InZr2Hf (P4/mmm, no. 123) by r²SCAN => imaginary part of the interband dielectric function at 0.5 eV 21, imaginary part of the interband dielectric function at 0.75 eV 35, imaginary part of the interband dielectric function at 1 eV 27, imaginary part of the interband dielectric function at 1.25 eV 29, imaginary part of the interband dielectric function at 1.5 eV 30, imaginary part of the interband dielectric function at 2 eV 22